Computed values

Formula, Symmetry, experiment, Functional, S_vib(50 K) [J/(mol K)], S_vib(100 K) [J/(mol K)], S_vib(200 K) [J/(mol K)], S_vib(298 K) [J/(mol K)], S_vib(600 K) [J/(mol K)], S_vib(1000 K) [J/(mol K)]
BiKMn, "P4/nmm, no. 129", -, r2SCAN+rVV10, 22.5, 56.7, 102.6, 131.4, 183.0, 221.1
BaO6TeTi, "P-31c, no. 163", -, DFT-r2SCAN, 18.9, 54.0, 123.3, 183.6, 315.9, 424.8
K2Li14O14Zr3, "Immm, no. 71", -, DFT-r2SCAN, 26, 109, 330, 541, 1026, 1426
BiSbTe3, P21/m, -, r2SCAN+rVV10, 58.5, 125.0, 205.5, 254.0, 340.5, 404.5
CuO12Ru3, "R3c, no. 161", -, DFT-r2SCAN, 83, 176, 323, 434, 667, 858
GeLiSm, "P-62m, no. 189", -, DFT-r2SCAN, 10.8, 33.3, 70.8, 96.9, 146.7, 184.5
alpha-PbO2-type GeO2, Pbcn, GeO2 (phase not stated): standard entropy = 13.21 cal/(mol K) (298 K), DFT-r2SCAN, 0.9, 5.7, 21.9, 39.3, 81.0, 116.4
HfS4Zr, "C2/m, no. 12", -, r2SCAN+rVV10, 19.2, 54.0, 122.4, 174.0, 273.0, 348.0
ThPo2Br2, C2/m, -, r2SCAN+rVV10, 56.0, 120.5, 200.0, 248.5, 335.0, 398.5
Li5NbO5, "C2/c, no. 15", -, DFT-r2SCAN, 6, 30, 101, 172, 332, 465
AlCrNiO4, "P41, no. 76", -, r2SCAN+U, 2.8, 15.4, 56.0, 98.0, 198.1, 282.1
K3O8V, "I-42m, no. 121", -, DFT-r2SCAN, 32, 96, 208, 294, 475, 620
Ba2YGaTe5, Cmc21, -, r2SCAN+rVV10, 79.2, 188.1, 328.5, 414.9, 569.7, 684.0
InO4Ru, "P21/c, no. 14", -, DFT-r2SCAN, 6.6, 25.8, 71.4, 112.2, 201.6, 274.2
SbSeTe, "C2/m, no. 12", -, r2SCAN+rVV10, 28.2, 63.6, 109.8, 138.3, 189.9, 228.0
SrGeO3, P212121, -, DFT-r2SCAN, 11.0, 35.0, 79.5, 114.5, 189.0, 249.5
CaN2Sn, "R-3m, no. 166", -, DFT-r2SCAN, 3.2, 16.0, 48.4, 77.2, 138.4, 187.6
Li2O4W, "R-3, no. 148", "standard entropy = 113 J/(mol K) (hexagonal, 298 K)", DFT-r2SCAN, 14.0, 38.5, 90.3, 135.1, 235.2, 318.5
Ba2GeN2, Cmce, -, DFT-r2SCAN, 25.5, 66.5, 127.5, 169.5, 251.0, 313.5
EuO4V, "I41/a, no. 88", -, DFT-r2SCAN, 7.2, 30.0, 79.2, 120.0, 208.2, 280.8
CaF6MgNi, "P-31c, no. 163", -, r2SCAN+U, 10.8, 45.9, 127.8, 197.1, 340.2, 450.9
NiO4S, "Cmcm, no. 63", standard entropy = 92 J/(mol K) (298.15 K), r2SCAN+U, 3.6, 19.2, 57.6, 91.8, 170.4, 239.4
GaI3O9, "P63, no. 173", -, DFT-r2SCAN, 30, 90, 202, 291, 485, 641
Al2BaS4, "P4/nbm, no. 125", -, r2SCAN+rVV10, 21.0, 62.3, 136.5, 193.2, 305.2, 392.7